First-principles data

We ran BLYP on monoclinic Sr2CaWO6 and found that its unit-cell volume (Z = 2) is 292.2 Å³.
We ran r2SCAN+rVV10 on LiRuGaSn [F-43m] and found that its unit cell volume is 243.7 Å³ and its number of atoms in the cell is 16.
We ran DFT (LDA) on TlMgInI2Br4 [C2, No. 5] and found that its conventional cell volume is 589.6 Å³, its number of atoms in the cell is 18 and its volume per atom is 32.76 Å³.
We ran RPBE on Ga2AlAs3 [I-4m2, No. 119] and found that its conventional cell volume (12 atoms) is 294.0 Å³.
When Ca2HfO4 [I4/mmm] is calculated with rSCAN, the cell volume (Z = 2) is 195.9 Å³.
We ran DFT-r2SCAN on Heusler Ru2MnGa and found that its conventional cell volume is 211.7 Å³ and its number of atoms in the cell is 16.
When VFe5 [Cmmm, No. 65] is calculated with DFT-PBEsol, the volume of the unit cell is 125.2 Å³, the number of formula units Z is 2 and the volume per atom is 10.43 Å³.
We ran PET-OMAD-S (machine-learned potential) on B4N3Sb [Pmm2] and found that its volume of the unit cell is 67.06 Å³, its number of formula units Z is 1 and its volume per atom is 8.382 Å³.
We ran DFT-PBE on 15R-ZnS and found that its unit cell volume (hexagonal axes, Z = 15) is 605.7 Å³.
When RhCo [R-3m, No. 166] is calculated with DFT-PBE, the conventional cell volume (hexagonal axes) is 76.81 Å³ and the number of formula units Z is 3.
When ordered CdS0.5Se0.5 [P-4m2, No. 115] is calculated with PBEsol+D3, the unit cell volume (4 atoms) is 104.2 Å³.
We ran DFT-r2SCAN on Fe3IrPt2 [P4/mmm] and found that its unit cell volume (6 atoms) is 82.26 Å³ and its volume per atom is 13.71 Å³.
We ran DFT-PBE on GaAl2P3 [I-4m2, No. 119] and found that its cell volume V (12 atoms) is 250.8 Å³ and its volume per atom is 20.90 Å³.
We ran SevenNet-0 (machine-learned potential) on CaNi2Sn2O7 [I4/mmm, No. 139] (remark: not the ground state) and found that its unit cell volume is 293.9 Å³ and its number of formula units Z is 2.
We ran DFT-r2SCAN on Ba2Zn3Al5 [P-4m2, No. 115] and found that its unit cell volume is 227.5 Å³, its number of formula units Z is 1 and its volume per atom is 22.75 Å³.
When Ga2Al2NAs3 [P-4m2, No. 115] is calculated with PET-OMAD-S (machine-learned potential), the unit cell volume is 150.3 Å³ and the number of formula units Z is 1.
We ran DFT-r2SCAN on LiYPtGe [F-43m, No. 216] and found that its unit cell volume (Z = 4) is 274.7 Å³.
When PtCuSb2 [P-3m1] is calculated with DFT (LDA), the unit-cell volume (Z = 1) is 77.50 Å³ and the volume per atom is 19.38 Å³.
We ran DFT-r2SCAN on La2Mn2O3Se2 [I4/mmm, No. 139] and found that its conventional cell volume (Z = 2) is 323.5 Å³.
We ran DFT-r2SCAN on Dy2O3 [R-3c, No. 167] and found that its volume of the conventional unit cell (hexagonal axes, Z = 6) is 435.0 Å³.
When fcc Co is calculated with DFT (LDA), the cell volume V is 40.27 Å³, the number of atoms in the cell is 4 and the volume per atom is 10.07 Å³.
We ran DFT (LDA) on SrLa [P-6m2, No. 187] and found that its volume of the unit cell is 78.13 Å³, its number of atoms in the cell is 2 and its volume per atom is 39.06 Å³.
When Ti4Si3GeTe4 [I-42m, No. 121] is calculated with DFT-PBEsol, the volume of the unit cell is 445.7 Å³ and the number of formula units Z is 2.
When BaGaGeH [P3m1, No. 156] is calculated with DFT-PBEsol, the unit-cell volume (4 atoms) is 82.27 Å³.
When Li2SnBr6 [P42/mnm, No. 136] is calculated with DFT-r2SCAN, the unit-cell volume (Z = 2) is 493.4 Å³.
We ran DFT-PBE on SrSnS3 [R3m, No. 160] and found that its unit cell volume (hexagonal axes) is 370.2 Å³ and its number of atoms in the cell is 15.
We ran PET-MAD-S 1.6 (machine-learned potential) on CaCu2InS4 [I-42m, No. 121] and found that its volume of the conventional unit cell is 324.4 Å³ and its number of atoms in the cell is 16.
We ran DFT-PBEsol on TaAu3 [P-6m2, No. 187] and found that its unit-cell volume (4 atoms) is 68.66 Å³ and its volume per atom is 17.17 Å³.
When CsTlPb2F6 [R3, No. 146] is calculated with LAK, the unit-cell volume (hexagonal axes) is 632.0 Å³ and the number of formula units Z is 3.
When HfScIr2 [Fm-3m, No. 225] is calculated with r2SCAN+rVV10, the cell volume is 270.6 Å³, the number of formula units Z is 4 and the volume per atom is 16.91 Å³.
When BaGe2P2 [P42mc, No. 105] is calculated with DFT-r2SCAN, the volume of the unit cell is 501.0 Å³ and the number of formula units Z is 4.
We ran revPBE on YScGaN3 [I4mm, No. 107] and found that its unit-cell volume is 152.4 Å³ and its number of formula units Z is 2.